{"compound": "Sc4ZrP5", "space_group": "Immm", "method": "r2SCAN", "imaginary dielectric function ε2 (interband only) at 0.5 eV": 23, "imaginary dielectric function ε2 (interband only) at 0.75 eV": 9.3, "imaginary dielectric function ε2 (interband only) at 1 eV": 8.5, "imaginary dielectric function ε2 (interband only) at 1.25 eV": 9.3, "imaginary dielectric function ε2 (interband only) at 1.5 eV": 9.7, "imaginary dielectric function ε2 (interband only) at 2 eV": 12}
{"compound": "Pd5Au2Ga", "space_group": "I4/mmm", "method": "r2SCAN", "imaginary dielectric function ε2 (interband only) at 0.5 eV": 59, "imaginary dielectric function ε2 (interband only) at 0.75 eV": 87, "imaginary dielectric function ε2 (interband only) at 1 eV": 71, "imaginary dielectric function ε2 (interband only) at 1.25 eV": 40, "imaginary dielectric function ε2 (interband only) at 1.5 eV": 31, "imaginary dielectric function ε2 (interband only) at 2 eV": 19}
{"compound": "ZnCu3Pt2", "space_group": "P21/m", "method": "r2SCAN", "imaginary dielectric function ε2 (interband only) at 0.5 eV": 79, "imaginary dielectric function ε2 (interband only) at 0.75 eV": 37, "imaginary dielectric function ε2 (interband only) at 1 eV": 31, "imaginary dielectric function ε2 (interband only) at 1.25 eV": 26, "imaginary dielectric function ε2 (interband only) at 1.5 eV": 23, "imaginary dielectric function ε2 (interband only) at 2 eV": 15}
{"compound": "Ca2IrCuGa", "space_group": "Imm2", "method": "r2SCAN", "imaginary dielectric function ε2 (interband only) at 0.5 eV": 70, "imaginary dielectric function ε2 (interband only) at 0.75 eV": 34, "imaginary dielectric function ε2 (interband only) at 1 eV": 23, "imaginary dielectric function ε2 (interband only) at 1.25 eV": 16, "imaginary dielectric function ε2 (interband only) at 1.5 eV": 9.6, "imaginary dielectric function ε2 (interband only) at 2 eV": 11}
{"compound": "AuIr4La2As3", "space_group": "P-4m2", "method": "r2SCAN", "imaginary dielectric function ε2 (interband only) at 3 eV": 15, "imaginary dielectric function ε2 (interband only) at 5 eV": 8.6}
{"compound": "Pt5Sc6", "space_group": "Immm", "method": "r2SCAN", "imaginary dielectric function ε2 (interband only) at 3 eV": 5.8, "imaginary dielectric function ε2 (interband only) at 5 eV": 14}
{"compound": "ZnPdTi4", "space_group": "P4/mmm", "method": "r2SCAN", "imaginary dielectric function ε2 (interband only) at 0.5 eV": 45, "imaginary dielectric function ε2 (interband only) at 0.75 eV": 33, "imaginary dielectric function ε2 (interband only) at 1 eV": 34, "imaginary dielectric function ε2 (interband only) at 1.25 eV": 35, "imaginary dielectric function ε2 (interband only) at 1.5 eV": 36, "imaginary dielectric function ε2 (interband only) at 2 eV": 25}
{"compound": "GaRh2NiSc4", "space_group": "R-3m", "method": "r2SCAN", "imaginary dielectric function ε2 (interband only) at 0.5 eV": 74, "imaginary dielectric function ε2 (interband only) at 0.75 eV": 45, "imaginary dielectric function ε2 (interband only) at 1 eV": 22, "imaginary dielectric function ε2 (interband only) at 1.25 eV": 12, "imaginary dielectric function ε2 (interband only) at 1.5 eV": 8.1, "imaginary dielectric function ε2 (interband only) at 2 eV": 6.5}
{"compound": "Mg17Sr2", "space_group": "P63/mmc", "method": "r2SCAN", "imaginary dielectric function ε2 (interband only) at 0.5 eV": 111, "imaginary dielectric function ε2 (interband only) at 0.75 eV": 53, "imaginary dielectric function ε2 (interband only) at 1 eV": 44, "imaginary dielectric function ε2 (interband only) at 1.25 eV": 50, "imaginary dielectric function ε2 (interband only) at 1.5 eV": 35, "imaginary dielectric function ε2 (interband only) at 2 eV": 14}
{"compound": "InPtCa", "space_group": "Pnma", "method": "r2SCAN", "imaginary dielectric function ε2 (interband only) at 3 eV": 11, "imaginary dielectric function ε2 (interband only) at 5 eV": 4.5}
{"compound": "Bi2IrHf6", "space_group": "P-62m", "method": "r2SCAN", "imaginary dielectric function ε2 (interband only) at 0.5 eV": 42, "imaginary dielectric function ε2 (interband only) at 0.75 eV": 35, "imaginary dielectric function ε2 (interband only) at 1 eV": 27, "imaginary dielectric function ε2 (interband only) at 1.25 eV": 26, "imaginary dielectric function ε2 (interband only) at 1.5 eV": 27, "imaginary dielectric function ε2 (interband only) at 2 eV": 24}
{"compound": "ScNiIrZn", "space_group": "Pmmm", "method": "r2SCAN", "imaginary dielectric function ε2 (interband only) at 0.5 eV": 15, "imaginary dielectric function ε2 (interband only) at 0.75 eV": 30, "imaginary dielectric function ε2 (interband only) at 1 eV": 46, "imaginary dielectric function ε2 (interband only) at 1.25 eV": 55, "imaginary dielectric function ε2 (interband only) at 1.5 eV": 46, "imaginary dielectric function ε2 (interband only) at 2 eV": 31}
{"compound": "Au2RhZr", "space_group": "I-4m2", "method": "r2SCAN", "imaginary dielectric function ε2 (interband only) at 0.5 eV": 0.45, "imaginary dielectric function ε2 (interband only) at 0.75 eV": 1.4, "imaginary dielectric function ε2 (interband only) at 1 eV": 6.4, "imaginary dielectric function ε2 (interband only) at 1.25 eV": 14, "imaginary dielectric function ε2 (interband only) at 1.5 eV": 29, "imaginary dielectric function ε2 (interband only) at 2 eV": 25}
{"compound": "Ti2WGe2", "space_group": "P4/mbm", "method": "r2SCAN", "imaginary dielectric function ε2 (interband only) at 3 eV": 16, "imaginary dielectric function ε2 (interband only) at 5 eV": 11}
{"compound": "InY3Te", "space_group": "P21/m", "method": "r²SCAN+rVV10", "imaginary dielectric function ε2 (interband only) at 3 eV": 9.3, "imaginary dielectric function ε2 (interband only) at 5 eV": 6.3}
{"compound": "Al3Pd2Rh", "space_group": "P-3m1", "method": "r2SCAN", "imaginary dielectric function ε2 (interband only) at 3 eV": 6.7, "imaginary dielectric function ε2 (interband only) at 5 eV": 5.2}